r2SCAN meta-GGA gives LaCuZn3 in P63/mmc a ΔE_f of -0.26 eV/atom. r²SCAN+rVV10 gives C10H12S3 in #12 a ΔE_f of -0.06 eV/atom.